Computed values

| crystal | space group | functional | result |
|---|---|---|---|
| LiBiSeS | #160 | r²SCAN | unit cell volume (hexagonal axes) 274.9 Å³; number of atoms in the cell 12 |
| NiB2O4 (nickel metaborate) | #15 | r2SCAN+U | unit cell volume 214.8 Å³; number of formula units Z 4 |